- Nb2MoZn (space group P4/mmm, tetragonal), (110) facet, 4.6 Å film: r2SCAN+SOC (remark: doubtful: it includes the strain energy of another functional's geometry) surface formation energy 2.25 J m⁻²
- Ti3Mn2N (space group R32, rhombohedral), (02-21) facet: r2SCAN surface formation energy 2.20 J m⁻²
- CaZnSn (space group P6_3mc, hexagonal), (10-10) facet, 8.0 Å film: r2SCAN surface formation energy 1.23 J m⁻²
- Hf5ZrRu6 (space group Cmmm, orthorhombic), (010) facet, 6.8 Å film: HSE06 (remark: doubtful: it includes the strain energy of another functional's geometry) surface formation energy 2.71 J m⁻²
- Ga3Al2Sb5 (space group C2, monoclinic), (100) facet, 14.5 Å film: PBEsol surface formation energy 0.73 J m⁻²
- ScInS2 (space group R-3m, rhombohedral), (0001) facet: r2SCAN (remark: may be polar) surface formation energy 0.54 J m⁻²
- Ba2Ga2Se5 (space group Pbca, orthorhombic), (012) facet: r2SCAN+rVV10 surface formation energy 0.59 J m⁻²
- hexagonal yttrium trihydroxide, (10-10) facet: r2SCAN+rVV10 surface formation energy 0.52 J m⁻²